DFT results

Within r²SCAN+rVV10, Ca2PI [R-3m, no. 166] (calculated at 300 K) is found to have an upper cut-off frequency enclosing 50% of the integrated spectral thermal conductivity κ(ω) for 100 nm grains of 80 cm^-1 and an upper cut-off frequency enclosing 90% of the integrated spectral thermal conductivity κ(ω) for 100 nm grains of 247 cm^-1.
Na3LiZnTeO6 [C2, no. 5] (calculated at 300 K) was studied in r2SCAN, where its upper cut-off frequency enclosing 50% of the integrated spectral thermal conductivity κ(ω) for 100 nm grains equals 82 cm^-1 and its upper cut-off frequency enclosing 90% of the integrated spectral thermal conductivity κ(ω) for 100 nm grains equals 215 cm^-1.
Within r2SCAN, Cu3(PO4)2 (copper(II) phosphate) [P-1, no. 2] (calculated at 600 K) is found to have an upper cut-off frequency enclosing 50% of the integrated spectral thermal conductivity κ(ω) for 100 nm grains of 100 cm^-1 and an upper cut-off frequency enclosing 90% of the integrated spectral thermal conductivity κ(ω) for 100 nm grains of 273 cm^-1.
Within r2SCAN, Ba2Sb2O7 [Imma] (at 300 K) is found to have an upper cut-off frequency enclosing 50% of the integrated spectral thermal conductivity κ(ω) for 100 nm grains of 79 cm^-1 and an upper cut-off frequency enclosing 90% of the integrated spectral thermal conductivity κ(ω) for 100 nm grains of 309 cm^-1.